First-principles data

DFT (r2SCAN) run on trigonal RhAgCs2Cl6 in P-3m1 finished: cell volume V (Z = 1) = 295.4 Å³, volume per atom = 29.54 Å³
PET-OMAD-S+D3(BJ) (machine-learned potential) run on orthorhombic MgCaTe2 in Cmcm finished: cell volume V (Z = 4) = 472.7 Å³, volume per atom = 29.54 Å³
rev-vdW-DF2 run on orthorhombic Al3AgLa2CaGe2 in Amm2 finished: cell volume V (18 atoms) = 415.8 Å³, volume per atom = 23.10 Å³
DFT (LDA) run on trigonal Al6PAs2Sb3 in P3m1 finished: cell volume V (12 atoms) = 298.5 Å³
DFT (PBE) run on MgZn2S3 in P3m1 finished: cell volume V (Z = 2) = 253.7 Å³
r²SCAN+rVV10 run on monoclinic BiY2O5 in P21/c finished: cell volume V (64 atoms) = 926.1 Å³
PET-OMAD-S (machine-learned potential) run on orthorhombic Ga2ZnAl3Cu10 in Amm2 (remark: doubtful: it relaxed to a cell whose proportions differ from the given one's by over 8%) finished: cell volume V (32 atoms) = 396.4 Å³
r²SCAN+rVV10 run on rhombohedral Zn2Ca3As2Se2 in R-3m finished: cell volume V (hexagonal axes) = 616.4 Å³, number of formula units Z = 3, volume per atom = 22.83 Å³
DFT (r2SCAN) run on B3 MgS finished: cell volume V = 180.7 Å³, number of atoms in the cell = 8
r²SCAN+rVV10 run on monoclinic KPdO5P in C2/m finished: cell volume V (32 atoms) = 464.6 Å³, volume per atom = 14.52 Å³
r²SCAN+rVV10 run on triclinic Cd8K16Te15 in P1 finished: cell volume V = 1466 Å³, number of atoms in the cell = 39, volume per atom = 37.59 Å³
vdW-DF3-opt2 run on rhombohedral CaSrF2 in R-3m finished: cell volume V (hexagonal axes) = 273.8 Å³, number of formula units Z = 3
DFT (r2SCAN) run on LiCuP in C2/m finished: cell volume V = 167.0 Å³, number of formula units Z = 4, volume per atom = 13.92 Å³
DFT (r2SCAN) run on rhombohedral Cd4SSeTe2 in R3m finished: cell volume V (hexagonal axes, 24 atoms) = 744.2 Å³
PBEsol+D3(BJ)+U run on orthorhombic Zn2Hg2MgSe5 in Imm2 finished: cell volume V (20 atoms) = 493.1 Å³
HISS run on Ti5Ga in Cmmm finished: cell volume V (12 atoms) = 197.8 Å³, volume per atom = 16.48 Å³
rVV10 run on rhombohedral CaAsS3 in R-3 finished: cell volume V (hexagonal axes, Z = 6) = 750.7 Å³
PET-OMat-S (machine-learned potential) run on cubic Cu3Sb in Pm-3m finished: cell volume V = 58.84 Å³, number of formula units Z = 1, volume per atom = 14.71 Å³
DFT (PBEsol) run on hexagonal CrBeN2 in P63/mmc finished: cell volume V (8 atoms) = 56.05 Å³
DFT (r2SCAN) run on SiGe in P63/mmc finished: cell volume V = 71.44 Å³, number of formula units Z = 2
DFT (r2SCAN) run on C15 V2Ta finished: cell volume V (Z = 8) = 358.0 Å³
r²SCAN+rVV10 run on hexagonal GaBNP in P-6m2 finished: cell volume V = 60.91 Å³, number of atoms in the cell = 4
DFT (PBEsol) run on rhombohedral InSc2O in R-3m finished: cell volume V (hexagonal axes, Z = 3) = 196.1 Å³
DFT (r2SCAN) run on cubic SnCoRu2 in F-43m (remark: doubtful) finished: cell volume V (Z = 4) = 239.9 Å³
DFT (PBEsol) run on monoclinic CdCu2GeS3Se in Cm finished: cell volume V (16 atoms) = 321.7 Å³
PET-OMat-S (machine-learned potential) run on orthorhombic Co2Ir in Immm finished: cell volume V = 71.61 Å³, number of formula units Z = 2
DFT (r2SCAN) run on monoclinic In3O4 in C2/c finished: cell volume V = 1900 Å³, number of formula units Z = 20, volume per atom = 13.57 Å³
LDA+U run on monoclinic GeSi3O8 in C2 finished: cell volume V = 295.3 Å³, number of formula units Z = 2, volume per atom = 12.31 Å³
HSE06+D3 run on YInSe3 in Cm finished: cell volume V = 289.6 Å³, number of atoms in the cell = 10
DFT (r2SCAN) run on orthorhombic Hg3SeTe2 in Imm2 finished: cell volume V = 401.2 Å³, number of atoms in the cell = 12
DFT (PBE) run on orthorhombic V2MoNbO8 in Pmmm finished: cell volume V (12 atoms) = 131.9 Å³
MACE-MPA-0 (machine-learned potential) run on hexagonal SbI in P63/mmc finished: cell volume V (Z = 2) = 127.4 Å³, volume per atom = 31.86 Å³